{"compound": "Co3PtN", "space_group": "Pm-3m", "method": "M06-SX", "total spin moment [μB per formula unit]": 6.14}
{"compound": "Zr6PtCd", "space_group": "Pm-3, cubic", "method": "r2SCAN", "total spin moment per formula unit [μB]": 0.00}
{"compound": "MgSc2O4", "space_group": "Fd-3m", "method": "r2SCAN", "net magnetic moment [μB per formula unit]": 0.00}
{"compound": "β-Mg2P2O7", "space_group": "C2/m", "method": "HSE06", "total magnetic moment [μB per formula unit]": 0.00}